formula & space group & method & CBM effective mass [m_0] \\
\hline
LiYPtGe & F-43m & DFT (r2SCAN) & 0.99 \\